Formula, Symmetry, Functional, Formation energy [eV/atom], observed
tungsten molybdenum sulfide WMo3S8, P-6m2, rVV10, -0.95, -
barium silver protactinium oxide BaAg2Pa2O7, Immm, DFT-r2SCAN, -2.81, -
intermetallic CaMg4Zn2, I4/mmm, DFT-r2SCAN, -0.02, -
intermetallic ErTaRu2, Fm-3m, DFT-r2SCAN, -0.49, -
Ag1 Al1 Cu1 S4 Tl1, I-4, DFT-r2SCAN, -0.61, -
Rb2Li14Pd3O14, Immm, DFT-r2SCAN, -1.62, -
Ca1 Cu2 Se4 Si1, I222, SOGGA, -0.63, -
intermetallic Ba3In2Al, P21/c, DFT-r2SCAN, -0.38, -
cesium lithium lead bromide CsLiPb2Br6, R3, r2SCAN+rVV10, -1.34, -
Ba3(BO3)Br3, P-1, r2SCAN+rVV10, -2.87, -
NaMgHf2AuB5, P-3m1, DFT-r2SCAN, -0.70, -
Be1 Cd3 S2 Se2, R3m, DFT-r2SCAN, -0.71, -
silver zinc chloride Ag2ZnCl5, C2/c, r2SCAN+rVV10, -0.86, -
intermetallic TiCu4Al, P3m1, DFT-r2SCAN, -0.15, -
As2 Cd1 Si1, P-4m2, DFT-r2SCAN, -0.10, As2 Cd1 Si1 (I-42d): formation enthalpy -74.5 kJ/mol
F2 Nb1 O2 Rb1, Pc, DFT-r2SCAN, -3.10, -